Formula, Space group, Case, experiment, Theory, Remark, Result
Ba4P2O, "Cmce, no. 64", -1% (001) biaxial strain, -, GGA-PBEsol, doubtful, mean electronic relative permittivity 8.558; long-wavelength refractive index (mean over directions) 2.925
ordered Cd0.2Zn0.8Te, "Imm2, no. 44", -, -, GGA-PBEsol, doubtful, mean electronic relative permittivity 9.087; mean lattice thermal conductivity at 300 K 7.734 W/(m K); mean lattice thermal conductivity at 300 K with a single isotope of each element 7.908 W/(m K); long-wavelength refractive index (mean over directions) 3.014
LiNbO3-type ZnSnO3, R3c, "+3% biaxial strain in the (11-20) plane, other dimensions held", -, EV93, doubtful, mean electronic relative permittivity 4.708; long-wavelength refractive index (mean over directions) 2.170
Mg4BiSbAs2O12, "Amm2, no. 38", -, -, DFT-LDA, -, mean electronic relative permittivity 3.590; long-wavelength refractive index (mean over directions) 1.895
Ba2MgMoO6, "Fm-3m, no. 225", -, -, r²SCAN, -, mean electronic relative permittivity 4.528; long-wavelength refractive index (mean over directions) 2.128; birefringence (extraordinary less ordinary index) 0.000
Lu2Pb2O7, "Fd-3m, no. 227", constrained to the Lu2Sn2O7 lattice, -, GGA-PBEsol, doubtful, mean electronic relative permittivity 5.676; long-wavelength refractive index (mean over directions) 2.382
Sr2BaCaMg2P2As2, "Cm, no. 8", -, -, GGA-PBEsol, doubtful, mean electronic relative permittivity 8.837; long-wavelength refractive index (mean over directions) 2.973
BiAsO4, "Pbcn, no. 60", -, "BiAsO4 (β, I41/a): refractive index = 2.2 (at 589 nm, only one index listed)", r²SCAN, -, mean electronic relative permittivity 4.842; long-wavelength refractive index (mean over directions) 2.200
LaSeF, "R-3m, no. 166", constrained to the LaSF lattice, -, GGA-PBEsol, -, mean electronic relative permittivity 5.641; long-wavelength refractive index (mean over directions) 2.375; birefringence (extraordinary less ordinary index) 0.061
LaCO3F, "P-62m, no. 189", -, -, r²SCAN, -, mean electronic relative permittivity 3.105; long-wavelength refractive index (mean over directions) 1.762; birefringence (extraordinary less ordinary index) 0.123
Li4Ba2Ca2SbAs3, "Cm, no. 8", -, -, GGA-PBEsol, doubtful: it relaxed to a cell whose proportions differ from the given one's by over 8%, mean electronic relative permittivity 10.27; long-wavelength refractive index (mean over directions) 3.205
Na2PH, I4mm, -, -, GGA-PBEsol, -, mean electronic relative permittivity 4.823; long-wavelength refractive index (mean over directions) 2.196
ordered Mo0.5W0.5O3, "P-1, no. 2", -, -, GGA-PBEsol, -, mean electronic relative permittivity 6.143; long-wavelength refractive index (mean over directions) 2.478
MgZn5S3Se3, "P3m1, no. 156", -1.2% (0001) biaxial strain, -, r2SCAN+D3(BJ)-ATM, -, mean electronic relative permittivity 5.518; long-wavelength refractive index (mean over directions) 2.349; birefringence (extraordinary less ordinary index) 0.002
BaMg2O3, "Immm, no. 71", at a pressure of 12 GPa, -, DFT-LDA, -, mean electronic relative permittivity 3.850; long-wavelength refractive index (mean over directions) 1.962
Y2ScAu3O6, "C2/m, no. 12", -, -, r2SCAN+D3(BJ), -, mean electronic relative permittivity 5.562; long-wavelength refractive index (mean over directions) 2.358
In2GaAl2N5, "I-4m2, no. 119", -, -, GGA-PBEsol, doubtful, mean electronic relative permittivity 6.469; long-wavelength refractive index (mean over directions) 2.543
Al5PAsSb3, "Imm2, no. 44", at a pressure of 3 GPa, -, r²SCAN, doubtful, mean electronic relative permittivity 9.259; long-wavelength refractive index (mean over directions) 3.043
K2Na2SiCN4, "Cm, no. 8", -, -, r²SCAN, -, mean electronic relative permittivity 3.000; long-wavelength refractive index (mean over directions) 1.732
MgZnCd2Te4, "Cm, no. 8", -, -, GGA-PBEsol, doubtful, mean electronic relative permittivity 7.979; long-wavelength refractive index (mean over directions) 2.825
RaPH, "R3m, no. 160", -, -, r²SCAN, -, mean electronic relative permittivity 5.551; long-wavelength refractive index (mean over directions) 2.356
Na3BaCa2P2Sb, "Amm2, no. 38", -, -, r2SCAN+D4, doubtful, mean electronic relative permittivity 7.660; long-wavelength refractive index (mean over directions) 2.768
ordered Cd0.8Zn0.2Te, "Imm2, no. 44", -, -, GGA-PBEsol, doubtful, mean electronic relative permittivity 9.090; mean lattice thermal conductivity at 300 K 4.418 W/(m K); mean lattice thermal conductivity at 300 K with a single isotope of each element 4.479 W/(m K); long-wavelength refractive index (mean over directions) 3.015
TlAsF4, "C2, no. 5", -, -, r²SCAN, -, mean electronic relative permittivity 2.626; long-wavelength refractive index (mean over directions) 1.620